1. SrMgRhGe2 (I-4m2): r2SCAN meta-GGA avg. Bader vol. (Sr) 18.5 Å³, avg. Bader vol. (Mg) 6.0 Å³, avg. Bader vol. (Rh) 24.8 Å³, avg. Bader vol. (Ge) 26.2 Å³
2. Mg5 Rh6 Ti1 (Cmmm, no. 65): r2SCAN meta-GGA avg. Bader vol. (Mg) 5.1 Å³, avg. Bader vol. (Ti) 9.3 Å³, avg. Bader vol. (Rh) 23.5 Å³
3. Ni2 Pd1 Si4 (R-3m, no. 166): r2SCAN meta-GGA avg. Bader vol. (Ni) 13.0 Å³, avg. Bader vol. (Pd) 18.2 Å³, avg. Bader vol. (Si) 12.7 Å³
4. Ca1 Np1 O6 Ti1 (P-31c, no. 163): r2SCAN+U avg. Bader vol. (Ca) 12.5 Å³, avg. Bader vol. (Np) 14.2 Å³, avg. Bader vol. (Ti) 6.9 Å³, avg. Bader vol. (O) 14.8 Å³
5. Ga1 Ru5 Ti6 (Immm, no. 71): r2SCAN meta-GGA avg. Bader vol. (Ti) 9.4 Å³, avg. Bader vol. (Ru) 20.3 Å³, avg. Bader vol. (Ga) 17.0 Å³
6. IrPdZnIn (Pmmm): r2SCAN meta-GGA avg. Bader vol. (Ir) 19.7 Å³, avg. Bader vol. (Pd) 16.8 Å³, avg. Bader vol. (Zn) 11.3 Å³, avg. Bader vol. (In) 13.9 Å³
7. B5 Cr2 Ir3 (Imm2, no. 44): r2SCAN meta-GGA avg. Bader vol. (Cr) 8.7 Å³, avg. Bader vol. (Ir) 16.2 Å³, avg. Bader vol. (B) 6.8 Å³
8. PaHSeCl (R3m): r2SCAN+rVV10 avg. Bader vol. (Pa) 19.0 Å³, avg. Bader vol. (H) 6.4 Å³, avg. Bader vol. (Se) 32.4 Å³, avg. Bader vol. (Cl) 28.0 Å³
9. K4 Pa3 Pu1 Te8 (R-3m, no. 166): r2SCAN+rVV10 avg. Bader vol. (K) 22.1 Å³, avg. Bader vol. (Pa) 24.7 Å³, avg. Bader vol. (Pu) 24.0 Å³, avg. Bader vol. (Te) 48.3 Å³
10. Co1 F6 Rb2 Zn1 (Fm-3m, no. 225): r2SCAN+U avg. Bader vol. (Rb) 21.5 Å³, avg. Bader vol. (Zn) 8.5 Å³, avg. Bader vol. (Co) 9.2 Å³, avg. Bader vol. (F) 13.1 Å³
11. C10H17NO6 (P21): r2SCAN+rVV10 avg. Bader vol. (C) 6.8 Å³, avg. Bader vol. (H) 5.4 Å³, avg. Bader vol. (O) 15.4 Å³, avg. Bader vol. (N) 13.9 Å³
12. Au1 Ca1 Sc1 Te3 (Cmcm, no. 63): r2SCAN+rVV10 avg. Bader vol. (Ca) 15.0 Å³, avg. Bader vol. (Au) 24.7 Å³, avg. Bader vol. (Sc) 12.1 Å³, avg. Bader vol. (Te) 37.2 Å³
13. Ca2VPt7P3 (I-4m2): r2SCAN meta-GGA avg. Bader vol. (Ca) 12.2 Å³, avg. Bader vol. (V) 9.7 Å³, avg. Bader vol. (Pt) 19.8 Å³, avg. Bader vol. (P) 15.0 Å³
14. delafossite CuInO2 (R-3m): r2SCAN meta-GGA avg. Bader vol. (Cu) 17.3 Å³, avg. Bader vol. (In) 11.8 Å³, avg. Bader vol. (O) 12.8 Å³
15. SmRhO3 (Pnma): r2SCAN meta-GGA avg. Bader vol. (Sm) 14.3 Å³, avg. Bader vol. (Rh) 11.6 Å³, avg. Bader vol. (O) 11.1 Å³
16. Ti2IrCu (Cmcm): r2SCAN meta-GGA avg. Bader vol. (Ti) 9.7 Å³, avg. Bader vol. (Ir) 23.7 Å³, avg. Bader vol. (Cu) 15.3 Å³
17. Ir3 Si4 Sr2 Zn1 (P-4m2, no. 115): r2SCAN meta-GGA avg. Bader vol. (Sr) 16.4 Å³, avg. Bader vol. (Ir) 25.3 Å³, avg. Bader vol. (Zn) 14.2 Å³, avg. Bader vol. (Si) 13.9 Å³
18. Ag2 Au1 Mg1 Y4 (R-3m, no. 166): r2SCAN meta-GGA avg. Bader vol. (Y) 18.0 Å³, avg. Bader vol. (Mg) 17.5 Å³, avg. Bader vol. (Ag) 35.5 Å³, avg. Bader vol. (Au) 34.9 Å³
19. Ir1 Na4 O6 Sb1 (C2, no. 5): r2SCAN meta-GGA avg. Bader vol. (Na) 7.6 Å³, avg. Bader vol. (Ir) 14.5 Å³, avg. Bader vol. (Sb) 9.6 Å³, avg. Bader vol. (O) 13.8 Å³
20. Bi3ScSe6 (P21/m): r2SCAN+rVV10 avg. Bader vol. (Bi) 24.6 Å³, avg. Bader vol. (Sc) 11.7 Å³, avg. Bader vol. (Se) 31.3 Å³
21. In9 Rh4 Y11 (Cmmm, no. 65): r2SCAN meta-GGA avg. Bader vol. (Y) 17.2 Å³, avg. Bader vol. (Rh) 26.2 Å³, avg. Bader vol. (In) 32.1 Å³
22. C15 NaPt2 (Fd-3m): r2SCAN meta-GGA avg. Bader vol. (Na) 8.3 Å³, avg. Bader vol. (Pt) 22.3 Å³
23. B6 Co12 Y1 (R-3m, no. 166): r2SCAN meta-GGA avg. Bader vol. (Y) 14.4 Å³, avg. Bader vol. (Co) 10.3 Å³, avg. Bader vol. (B) 7.8 Å³
24. Ce1 Se1 Te1 (Immm, no. 71): r2SCAN+rVV10 avg. Bader vol. (Ce) 20.8 Å³, avg. Bader vol. (Te) 35.6 Å³, avg. Bader vol. (Se) 31.9 Å³
25. Ga3 Rh4 Zn1 (Pmmm, no. 47): r2SCAN meta-GGA avg. Bader vol. (Rh) 16.2 Å³, avg. Bader vol. (Zn) 10.4 Å³, avg. Bader vol. (Ga) 10.7 Å³
26. Ag2 Cr1 F7 (C2/c, no. 15): r2SCAN+U avg. Bader vol. (Ag) 16.6 Å³, avg. Bader vol. (Cr) 6.7 Å³, avg. Bader vol. (F) 12.0 Å³
27. Rb2Cd(SeO3)2 (R-3m): r2SCAN meta-GGA avg. Bader vol. (Rb) 24.0 Å³, avg. Bader vol. (Cd) 14.6 Å³, avg. Bader vol. (Se) 15.2 Å³, avg. Bader vol. (O) 15.9 Å³
28. Ga3 Mg3 Zn2 (Cmcm, no. 63): r2SCAN meta-GGA avg. Bader vol. (Mg) 7.1 Å³, avg. Bader vol. (Zn) 21.9 Å³, avg. Bader vol. (Ga) 26.7 Å³
29. Sc1 Te2 Tl1 (R-3m, no. 166): r2SCAN+rVV10 avg. Bader vol. (Tl) 30.9 Å³, avg. Bader vol. (Sc) 12.0 Å³, avg. Bader vol. (Te) 40.7 Å³
30. Cr1 In2 O6 Zn1 (P1, no. 1): r2SCAN+U avg. Bader vol. (Zn) 9.3 Å³, avg. Bader vol. (In) 11.8 Å³, avg. Bader vol. (Cr) 7.0 Å³, avg. Bader vol. (O) 12.1 Å³
31. Ga6 Mg1 Pd1 (C2/m, no. 12): r2SCAN meta-GGA avg. Bader vol. (Mg) 6.7 Å³, avg. Bader vol. (Pd) 22.6 Å³, avg. Bader vol. (Ga) 18.9 Å³
32. F6 Fr2 K1 Rh1 (Fm-3m, no. 225): r2SCAN meta-GGA avg. Bader vol. (Fr) 36.9 Å³, avg. Bader vol. (K) 18.0 Å³, avg. Bader vol. (Rh) 11.7 Å³, avg. Bader vol. (F) 14.7 Å³